Calculated properties

Compound  Symmetry  System  Theory  Isomeric shift of iridium referred to Ir metal [mm/s]
Hf3RhIr2  P4/mmm  193Ir Mössbauer spectrum  r2SCAN  1.45